Q: What does r²SCAN give for Sr3PdIrO6 [C2/c]?
A: The Pd 4d electron count per atom (filled states) is 8.6, the occupied Pd 4d band center relative to the valence band maximum is -2.94 eV, the Ir 5d electron count per atom (filled states) is 6.7, the occupied Ir 5d band center relative to the valence band maximum is -3.63 eV, the O 2p electron count per atom (filled states) is 5.1 and the occupied O 2p band center relative to the valence band maximum is -3.86 eV.

Q: What does r2SCAN+U give for Fr2KMo3F12 [R-3m]?
A: The K 3p electron count per atom (filled states) is 6.0, the occupied K 3p band center relative to the valence band maximum is -12.01 eV, the Mo 4d electron count per atom (filled states) is 3.8, the occupied Mo 4d band center relative to the valence band maximum is -2.87 eV, the F 2p electron count per atom (filled states) is 5.7 and the occupied F 2p band center relative to the valence band maximum is -4.59 eV.

Q: What does r²SCAN give for Sc4CoRhCu2 [R-3m]?
A: The Sc 3d electron count per atom (filled states) is 1.9, the occupied Sc 3d band center relative to the Fermi level is -2.01 eV, the Co 3d electron count per atom (filled states) is 7.9, the occupied Co 3d band center relative to the Fermi level is -1.90 eV, the Rh 4d electron count per atom (filled states) is 8.5 and the occupied Rh 4d band center relative to the Fermi level is -2.76 eV.

Q: What does r²SCAN give for BaPdGe2 [Cmcm]?
A: The Ba 5p electron count per atom (filled states) is 6.0, the occupied Ba 5p band center relative to the Fermi level is -13.26 eV, the Pd 4d electron count per atom (filled states) is 9.3, the occupied Pd 4d band center relative to the Fermi level is -3.34 eV, the Ge 4s electron count per atom (filled states) is 1.6 and the occupied Ge 4s band center relative to the Fermi level is -8.23 eV.

Q: What does r2SCAN+rVV10 give for C17H14FIO2S [P-1]?
A: The S 3p electron count per atom (filled states) is 2.7, the occupied S 3p band center relative to the valence band maximum is -5.16 eV, the I 5p electron count per atom (filled states) is 4.9, the occupied I 5p band center relative to the valence band maximum is -1.68 eV, the F 2p electron count per atom (filled states) is 5.2 and the occupied F 2p band center relative to the valence band maximum is -6.27 eV.

Task: estimate the r2SCAN+rVV10 result for K3TlNp2Te6 [C2/m].
Answer: K 3p electron count per atom (filled states) 6.0, occupied K 3p band center relative to the Fermi level -13.88 eV, Tl 6s electron count per atom (filled states) 1.8, occupied Tl 6s band center relative to the Fermi level -4.30 eV, Tl 6p electron count per atom (filled states) 1.3 and Np 6d electron count per atom (filled states) 2.2

Task: estimate the r²SCAN result for Cr3CAs [Cmcm].
Answer: Cr 3d electron count per atom (filled states) 5.0, occupied Cr 3d band center relative to the Fermi level -2.54 eV, C 2p electron count per atom (filled states) 3.4, occupied C 2p band center relative to the Fermi level -4.45 eV, As 4s electron count per atom (filled states) 1.5 and occupied As 4s band center relative to the Fermi level -12.18 eV

Task: estimate the r²SCAN result for LiAl(PO4)(OH) [P-1].
Answer: O 2p electron count per atom (filled states) 5.1 and occupied O 2p band center relative to the valence band maximum -2.91 eV

Task: estimate the r²SCAN result for Pb2OSe [Pnma].
Answer: Pb 6s electron count per atom (filled states) 1.8, occupied Pb 6s band center relative to the valence band maximum -6.77 eV, Pb 6p electron count per atom (filled states) 1.2, occupied Pb 6p band center relative to the valence band maximum -2.51 eV, O 2p electron count per atom (filled states) 4.9 and occupied O 2p band center relative to the valence band maximum -2.31 eV

Q: What does r²SCAN give for LaAuZn3 [I4mm]?
A: The La 5d electron count per atom (filled states) is 2.5, the occupied La 5d band center relative to the Fermi level is -2.23 eV, the La 4f electron count per atom (filled states) is 0.2, the occupied La 4f band center relative to the Fermi level is -1.58 eV, the Au 5d electron count per atom (filled states) is 9.7 and the occupied Au 5d band center relative to the Fermi level is -4.95 eV.

Task: estimate the r²SCAN result for ordered RhIn0.8Ga0.2 [P4/mmm].
Answer: Rh 4d electron count per atom (filled states) 8.5, occupied Rh 4d band center relative to the Fermi level -2.53 eV, In 5s electron count per atom (filled states) 0.9, occupied In 5s band center relative to the Fermi level -7.01 eV, In 5p electron count per atom (filled states) 2.0 and occupied In 5p band center relative to the Fermi level -4.24 eV

Task: estimate the r²SCAN result for HfNbPt4 [C2/m].
Answer: Hf 5d electron count per atom (filled states) 2.9, occupied Hf 5d band center relative to the Fermi level -3.09 eV, Nb 4d electron count per atom (filled states) 4.0, occupied Nb 4d band center relative to the Fermi level -3.20 eV, Pt 5d electron count per atom (filled states) 8.9 and occupied Pt 5d band center relative to the Fermi level -3.31 eV

Task: estimate the r²SCAN result for HoRhIn [P-62m].
Answer: Ho 5d electron count per atom (filled states) 2.0, occupied Ho 5d band center relative to the Fermi level -2.41 eV, Rh 4d electron count per atom (filled states) 8.5, occupied Rh 4d band center relative to the Fermi level -2.27 eV, In 5s electron count per atom (filled states) 1.1 and occupied In 5s band center relative to the Fermi level -6.04 eV

Q: What does r²SCAN give for YAgSnS4 [Imma]?
A: The S 3p electron count per atom (filled states) is 4.7 and the occupied S 3p band center relative to the valence band maximum is -2.41 eV.

Task: estimate the r²SCAN result for Sc2PdGa3 [Fmmm].
Answer: Ga 4p electron count per atom (filled states) 2.4 and occupied Ga 4p band center relative to the Fermi level -3.16 eV

Q: What does r²SCAN give for Rh2InTe [P21/c]?
A: The Te 5s electron count per atom (filled states) is 1.7, the occupied Te 5s band center relative to the Fermi level is -12.85 eV, the Te 5p electron count per atom (filled states) is 3.8 and the occupied Te 5p band center relative to the Fermi level is -5.03 eV.

Task: estimate the r2SCAN+U result for K2CeTa5O15 [P4/mbm].
Answer: K 3p electron count per atom (filled states) 6.0, occupied K 3p band center relative to the valence band maximum -13.38 eV, Ce 5d electron count per atom (filled states) 1.1, occupied Ce 5d band center relative to the valence band maximum -4.65 eV, Ce 4f electron count per atom (filled states) 1.2 and occupied Ce 4f band center relative to the valence band maximum -0.29 eV

Q: What does r2SCAN+rVV10 give for BaSr2GeI8 [P2/m]?
A: The Ba 5p electron count per atom (filled states) is 6.0, the occupied Ba 5p band center relative to the valence band maximum is -12.48 eV, the Ge 4s electron count per atom (filled states) is 2.0, the occupied Ge 4s band center relative to the valence band maximum is -6.31 eV, the Ge 4p electron count per atom (filled states) is 1.8 and the I 5p electron count per atom (filled states) is 5.6.

Q: What does r²SCAN give for Ta2Ni3Pd4 [C2/m]?
A: The Ta 5d electron count per atom (filled states) is 3.9, the occupied Ta 5d band center relative to the Fermi level is -3.05 eV, the Ni 3d electron count per atom (filled states) is 8.8, the occupied Ni 3d band center relative to the Fermi level is -1.64 eV, the Pd 4d electron count per atom (filled states) is 9.2 and the occupied Pd 4d band center relative to the Fermi level is -3.69 eV.

Q: What does r²SCAN give for Mg2Pd3Pt3 [Pmmm]?
A: The Pd 4d electron count per atom (filled states) is 9.4, the occupied Pd 4d band center relative to the Fermi level is -2.85 eV, the Pt 5d electron count per atom (filled states) is 9.2 and the occupied Pt 5d band center relative to the Fermi level is -3.03 eV.

Q: What does r²SCAN give for Hf2ZrGa [P4/mmm]?
A: The Ga 4p electron count per atom (filled states) is 2.5 and the occupied Ga 4p band center relative to the Fermi level is -2.62 eV.

Q: What does r2SCAN+rVV10 give for C12H8FeN4S2 [C2/c]?
A: The Fe 3d electron count per atom (filled states) is 6.6, the occupied Fe 3d band center relative to the valence band maximum is -1.14 eV, the C 2p electron count per atom (filled states) is 2.5, the occupied C 2p band center relative to the valence band maximum is -5.91 eV, the N 2p electron count per atom (filled states) is 3.4 and the occupied N 2p band center relative to the valence band maximum is -5.58 eV.

Q: What does r²SCAN give for CaSc2Pd3 [P4/mmm]?
A: The Sc 3d electron count per atom (filled states) is 1.7, the occupied Sc 3d band center relative to the Fermi level is -2.48 eV, the Pd 4d electron count per atom (filled states) is 9.4 and the occupied Pd 4d band center relative to the Fermi level is -3.45 eV.

Task: estimate the r²SCAN result for Ti4C2PS [P-6m2].
Answer: S 3p electron count per atom (filled states) 4.6 and occupied S 3p band center relative to the Fermi level -5.00 eV